## Fe3 Ni1 (space group R-3m)
r2SCAN meta-GGA results
volume: 11.5 Å³/atom